{"compound": "La2PuRb3Se6", "space_group": "C2/m", "method": "r2SCAN+rVV10", "volume magnetization μ_0M [T]": 0.15}
{"compound": "BaF7Ta", "space_group": "P21/m", "method": "r2SCAN", "average self-force constant of Ba [N/m]": 96, "average self-force constant of Ta [N/m]": 728, "average self-force constant of F [N/m]": 144}
{"compound": "Li8O6Ti", "space_group": "P63cm", "method": "r2SCAN shifted to the HSE06 gap", "ordinary refractive index at 589 nm": 1.73, "refractive index along the c axis at 589 nm": 1.72}
{"compound": "Nb3Te(110) [Pm-3n]/InAs(110) [F-43m] stack", "method": "r2SCAN+rVV10", "remark": "this method failed a lab check: work of separation", "work of separation [J/m²]": 3.07}
{"compound": "scheelite-type CaMoO4", "system": "La_Ca", "method": "r2SCAN with HSE06 band edges", "remark": "further charges may be stable", "zero-phonon line (ZPL) for hole capture at q = 0 [eV]": 3.78, "d_FC (hole capture, initial charge state 0) [eV]": 0.91, "average vibrational quantum for hole capture by a center of charge 0 [meV]": 85, "lower limit on the Huang–Rhys factor for hole capture by a center of charge 0": 10.7, "classical hole capture barrier (q = 0) [eV]": 2.28, "peak emission energy E_em for hole capture at charge 0 (if radiative) [eV]": 2.88}
{"compound": "NaNiP2Rb", "space_group": "Cmcm", "method": "r2SCAN shifted to the HSE06 gap", "calculated offset of the absorption onset above the band gap [eV]": 0.18, "photon energy hν at the 10 per micron onset of direct absorption [eV]": 2.28}
{"compound": "C11H11N3O4", "space_group": "P-1", "method": "r2SCAN+rVV10", "elastic modulus c11 [GPa]": 23.8, "elastic modulus c12 [GPa]": 10.7, "elastic modulus c13 [GPa]": 3.6, "elastic modulus c22 [GPa]": 50.0, "elastic modulus c23 [GPa]": 10.4, "elastic modulus c33 [GPa]": 54.4}
{"compound": "C9H10CeNO12", "space_group": "P-1", "system": "(010) surface, ending in half a plane of H over H", "method": "r2SCAN+rVV10", "surface formation energy [J/m²]": 0.39}
{"compound": "RbCsY2Se4", "space_group": "P-6m2", "method": "r2SCAN", "CBM effective mass [m_e]": 0.53}
{"compound": "Al3Nb12Pd", "space_group": "Pmmm", "method": "r2SCAN", "remark": "metallic, and in good metals electrons carry most of the heat", "K/μ": 2.69, "P-wave velocity V_P [km s⁻¹]": 5.79, "S-wave velocity V_S [km s⁻¹]": 2.88, "average acoustic velocity [km s⁻¹]": 3.24, "Debye temperature [K]": 372, "minimum phonon thermal conductivity [W m⁻¹ K⁻¹]": 0.96}
{"compound": "OZn", "system": "(Cu_Zn–Li_i) defect complex", "method": "r2SCAN", "complex binding energy for Cu_Zn^{×} + Li_i^{•} → (Cu_Zn-Li_i)^{•} (positive if bound) [eV]": 0.23}
{"compound": "Al2Cr3V", "space_group": "P4mm", "method": "r2SCAN", "atomic volume [Å³/atom]": 13.7}
{"compound": "ordered MnClBr0.5I0.5", "space_group": "Cm", "system": "neutral V_Cl (site 1 of 2), 24-atom cell", "method": "DD-RSH-CAM", "remark": "doubtful: the cell, or its vacuum, may be too small for this result", "calculated width of the largest electronic gap close to E_F [eV]": 2.518, "calculated E_LUMO − E_HOMO [eV]": 1.306}
{"compound": "Fe2RhPt", "space_group": "P4/mmm", "method": "r2SCAN", "ε_2^inter(3 eV)": 20, "ε_2^inter(5 eV)": 6.2}
{"compound": "Sr2Si(100) [Pnma] covered by HgCdTe2(100) [P-4m2] [zincblende (110)]", "method": "r2SCAN+rVV10 with HSE06 band edges", "valence band discontinuity ΔE_v (positive if higher in HgCdTe2) [eV]": -0.585, "conduction band discontinuity ΔE_c (positive if higher in HgCdTe2) [eV]": -0.944}
{"compound": "B2K3Nb3O12", "space_group": "P-62m", "system": "(10-11) surface, terminated by a half layer of NbO, with K beneath", "method": "r2SCAN", "calculated surface band gap [eV]": 2.29}